DFT results

We ran DFT (r2SCAN) on HgBeS2 (I-42d) and found that its 50 K vibrational entropy is 20.4 J/(mol K), its 100 K vibrational entropy is 43.6 J/(mol K), its 200 K vibrational entropy is 83.6 J/(mol K), its 298 K vibrational entropy is 115.2 J/(mol K), its 600 K vibrational entropy is 178.4 J/(mol K) and its 1000 K vibrational entropy is 228.0 J/(mol K). When CdSc2Se4 (Fd-3m) is calculated with r²SCAN+rVV10, the constant-volume heat capacity at 50 K is 58.8 J/(mol K), the constant-volume heat capacity at 100 K is 116.9 J/(mol K), the constant-volume heat capacity at 200 K is 155.4 J/(mol K), the constant-volume heat capacity at 298 K is 165.2 J/(mol K), the constant-volume heat capacity at 600 K is 172.2 J/(mol K) and the constant-volume heat capacity at 1000 K is 173.6 J/(mol K).